DFT results

orthorhombic Tl2AlF5 (space group Cmcm) was studied in PBE, where its net magnetic moment equals 0.00 μB per formula unit. rhombohedral CaMgC3P (space group R-3m) was studied in r2SCAN+rVV10, where its magnetic moment equals 0.00 μB/formula unit. hexagonal VMoSe2Te2 (space group P-6m2) was studied in rev-vdW-DF2 (remark: another spin order may be lower), where its magnetic moment equals 0.90 μB per formula unit. Within r2SCAN, Mg4Ta6Mo6Ga2C9 (space group C2/m) is found to have a total magnetic moment of 0.00 μB per formula unit. Within r2SCAN, cubic La4Si3 (space group I-43d) is found to have a net moment of 0.00 μB/formula unit. Within r2SCAN+U, Cs4CoFe3O8 (space group P1) is found to have a magnetic moment of 1.00 μB/formula unit. Ra3Ge4Se (space group I4/mcm) was studied in r2SCANh, where its total magnetic moment per formula unit equals 0.00 Bohr magnetons. Within r2SCAN, tetragonal Zr4O5N2 (space group I4cm) is found to have a total magnetic moment of 0.00 μB/formula unit.